## Hf₄CoAl (space group I422)
mBEEF results
cell volume: 218.1 Å³
number of atoms in the cell: 12
volume per atom: 18.18 Å³

## Tl3PaTe4 (space group I-43m)
r2SCAN+rVV10 results
cell volume V (Z = 2): 566.6 Å³

## Bi₂CrS₄ (space group P2₁/m)
r2SCAN+rVV10 results
volume of the unit cell: 1582 Å³
number of formula units Z: 10

## TaMoC₂ (space group P4/mmm)
PBE results
conventional cell volume (4 atoms): 43.37 Å³
volume per atom: 10.84 Å³